Simulation summary

TiCu2P2 in P-3m1 | r2SCAN | plasma energy: 2.46 eV | √⟨v_F²⟩: 4.29 ×10⁵ m/s | electrical resistivity times electron MFP: 37.4 ×10⁻¹⁶ Ω m² | min. plasma freq.: 2.14 eV | ωp,max: 2.99 eV | ρλ along the most favorable axis: 25.7 ×10⁻¹⁶ Ω m²
CaVRh2 in P4/mmm | r2SCAN | plasma energy: 3.67 eV | √⟨v_F²⟩: 4.65 ×10⁵ m/s | electrical resistivity times electron MFP: 19.2 ×10⁻¹⁶ Ω m² | min. plasma freq.: 3.49 eV | ωp,max: 3.75 eV | ρλ along the most favorable axis: 18.8 ×10⁻¹⁶ Ω m²
CaCu2Al10 in Fmmm | r2SCAN | plasma energy: 6.39 eV | √⟨v_F²⟩: 9.13 ×10⁵ m/s | electrical resistivity times electron MFP: 11.7 ×10⁻¹⁶ Ω m² | min. plasma freq.: 4.81 eV | ωp,max: 7.98 eV | ρλ along the most favorable axis: 7.95 ×10⁻¹⁶ Ω m²